First-principles data

* Pt₂S₂SeTe (Cm): r²SCAN+rVV10 (remark: doubtful: the average over energy may be far from the value at the Fermi level itself, and can even change the other way) density of states within about 0.4 eV of the Fermi level 0.179 states/eV per atom
* carbon ditelluride (CTe₂) (Pa3̄): r²SCAN+rVV10 density of states within about 0.4 eV of the Fermi level 0.473 states/eV per atom, energy relative to the Ibam structure 407.8 meV/atom
* ZrTi₂PdNi₃P₄ (Pm), (001)-plane biaxial strain: +3%: HSE06 hybrid DFT density of states within about 0.4 eV of the Fermi level 0.224 states/eV per atom
* La₅Ga₂Sn (I4/mcm), neutral gallium-on-lanthanum antisite (6-fold site), 32-atom simulation cell: r²SCAN+SOC density of states within about 0.4 eV of the Fermi level 0.837 states/eV per atom
* Na₉Li₆Mg (R3m), middle dopant–dopant configuration: GGA-PBEsol density of states within about 0.4 eV of the Fermi level 0.498 states/eV per atom
* TiIrAl₅ (P4/mmm), neutral titanium-on-aluminum antisite (11-fold site), 28-atom simulation cell: GGA-PBEsol density of states within about 0.4 eV of the Fermi level 0.463 states/eV per atom
* MgFeIr2 (P4/mmm), neutral Ir vacancy, 32-atom cell: MS-B86bl density of states within about 0.4 eV of the Fermi level 0.751 states/eV per atom, net spin moment of the cell 0.002 μB, largest spin moment on one atom 2.624 μB
* diiron arsenide (Fe₂As) (P4/nmm): HSE03 density of states within about 0.4 eV of the Fermi level 0.435 states/eV per atom, spin polarisation near the Fermi level -38.66 %, largest spin moment on one atom 3.185 μB; vs measured: ordered moment 2.05 μB (Cu2Sb type, for Fe, M(II) site)
* Ca₂Cu₃Ga₂ (C2/m), zinc substitutional on gallium, 1-in-8 replacement: r²SCAN+SOC density of states within about 0.4 eV of the Fermi level 0.435 states/eV per atom
* HfZrTi2N4 (R-3m): r2SCAN meta-GGA density of states within about 0.4 eV of the Fermi level 0.387 states/eV per atom
* FeCo₂Ir₂ZnGa₂ (P4mm), superlattice, 1/1 stacking: HISS density of states within about 0.4 eV of the Fermi level 0.296 states/eV per atom, spin polarisation near the Fermi level -26.75 %, largest spin moment on one atom 3.453 μB
* TiCu₇Au₂ (C2/m): SG4 density of states within about 0.4 eV of the Fermi level 0.467 states/eV per atom
* Mn₄BC (P4/mbm): GGA-PBEsol density of states within about 0.4 eV of the Fermi level 1.073 states/eV per atom
* HfZr₃Sb₂As₂ (P3m1), neutral interstitial oxygen, 32-atom simulation cell: AM05 density of states within about 0.4 eV of the Fermi level 0.350 states/eV per atom
* Sr₂Pd₃AuGa₄ (P4̄m2), cadmium substitutional on gallium (site 1 of 3), 1-in-16 replacement: GGA-PBEsol density of states within about 0.4 eV of the Fermi level 0.497 states/eV per atom
* Sn₂Re₂STe₇ (P3m1): r²SCAN+rVV10 density of states within about 0.4 eV of the Fermi level 0.562 states/eV per atom